DFT results

DFT (PBEsol) gives tetragonal Mg2Zn3Se5 (space group No. 119) a cell volume V of 476.5 Å³ and a number of atoms in the cell of 20.
DFT (PBEsol) gives cubic CaH2 (calcium dihydride) (space group No. 225) a unit cell volume (Z = 4) of 154.6 Å³.
PET-OMAD-S (machine-learned potential) predicts that trigonal In5AlN3Sb3 (space group No. 156) has a conventional cell volume (Z = 1) of 260.9 Å³.
r2SCAN+rVV10 gives triclinic C20H18Fe3N4O18 (space group No. 2) a unit cell volume (Z = 1) of 557.5 Å³ and a volume per atom of 8.850 Å³.
PBE+D3(BJ) gives trigonal BiSbS2 (space group No. 156) a unit cell volume (Z = 3) of 308.1 Å³.
DFT (PBEsol) predicts that orthorhombic Mg2NbN3 (space group No. 64) has a unit cell volume of 595.9 Å³, a number of atoms in the cell of 48 and a volume per atom of 12.41 Å³.
PW91 predicts that rhombohedral Pb2SnCd2Te5 (space group No. 160) has a unit cell volume (hexagonal axes, 30 atoms) of 963.5 Å³.
r2SCAN meta-GGA gives trigonal Ba3Al2 (space group No. 164) a unit-cell volume of 212.9 Å³ and a number of formula units Z of 1.
DFT (PBEsol) gives tetragonal AcInTe (space group No. 129) a unit-cell volume (6 atoms) of 194.3 Å³.
DFT (PBEsol) predicts that trigonal MgZn2O3 (space group No. 156) has a unit cell volume (Z = 2) of 142.3 Å³ and a volume per atom of 11.86 Å³.
r2SCAN+SOC predicts that rhombohedral B2AsBi (space group No. 160) has a unit cell volume (hexagonal axes, 24 atoms) of 409.2 Å³.
r2SCAN meta-GGA gives orthorhombic LaCl3 (lanthanum trichloride) (space group No. 63) a volume of the conventional unit cell of 425.4 Å³ and a number of formula units Z of 4.
PBEsol+D3(BJ) predicts that trigonal Al3P2As (space group No. 156) has a cell volume V of 124.8 Å³ and a number of atoms in the cell of 6.
rev-vdW-DF2 predicts that rhombohedral Sr2RhAl (space group No. 160) has a unit cell volume (hexagonal axes) of 386.8 Å³ and a number of atoms in the cell of 12.
HSE06 hybrid DFT predicts that tetragonal SrCoCu2O4 (space group No. 123) has a conventional cell volume of 108.4 Å³ and a number of atoms in the cell of 8.
r2SCAN meta-GGA gives Ti3Co4Zn (space group R-3m) a volume of the conventional unit cell (hexagonal axes, 24 atoms) of 304.3 Å³ and a volume per atom of 12.68 Å³.